We ran r²SCAN on AgRhBa3 [P21/m, No. 11] and found that its interband ε2 (0.5 eV) is 44, its interband ε2 (0.75 eV) is 24, its interband ε2 (1 eV) is 13, its interband ε2 (1.25 eV) is 13, its interband ε2 (1.5 eV) is 13 and its interband ε2 (2 eV) is 12.
We ran HISS on MgScZnNi [F-43m] and found that its calculated band gap is 0.00 eV.
We ran r2SCAN+U on Mn4LiK11O16 [I-42m, No. 121] and found that its largest spin moment within a sphere is 1.54 μB, its mean spin splitting in the top 1 eV of filled states is 0.009 eV and its mean spin splitting in the bottom 1 eV of empty states is 0.007 eV.
When amorphous B2O3 on monolayer MoTe2 is calculated with r2SCAN with hybrid band edges (remark: a learned potential made the glass; this method failed its lab check), the electron barrier is 3.037 eV and the hole barrier is 5.974 eV.
When MoFeLiO4Cl [P21/m, No. 11] is calculated with r2SCAN+U, the largest spin moment within a sphere is 3.39 μB.
We ran r²SCAN on K2C3O3N3H [Cmcm] and found that its vibrational free energy (50 K) is 132 meV/atom, its vibrational free energy (100 K) is 130 meV/atom, its vibrational free energy (200 K) is 120 meV/atom, its vibrational free energy (298 K) is 105 meV/atom, its vibrational free energy (600 K) is 31 meV/atom and its vibrational free energy (1000 K) is -112 meV/atom.
We ran r²SCAN on Sc2SbS [R-3m] and found that its mean interband ε2 from 800 to 2500 nm is 14.
We ran r²SCAN on SnY3H4 [P4/mmm, No. 123] and found that its net magnetic moment is 0.00 μB/atom.
We ran r²SCAN on Zr4Y5 [I4/mmm, No. 139] and found that its formation energy is 0.15 eV/atom.
When dicalcium nitride [R-3m, No. 166] is calculated with r2SCAN+rVV10 (remark: without LO-TO splitting), the highest zone-center phonon frequency is 423 cm-1.
When Sn2ZrSe5Te [Cm] is calculated with rev-vdW-DF2, the density of states within about 0.4 eV of the Fermi level is 0.321 states/eV per atom.
We ran r²SCAN on In2ZnAg2S5 [Cm, No. 8] and found that its highest mode slope is 6.4 cm-1/GPa, its highest mode Gruneisen parameter is 1.13, its least Gruneisen parameter of modes from 50 cm-1 is -1.0 and its bulk modulus is 62 GPa.